formula; space group; method; unit cell volume (Z = 2) [Å³]
Sc2BN3; P63mc; PET-OMAD-S (machine-learned potential); 138.9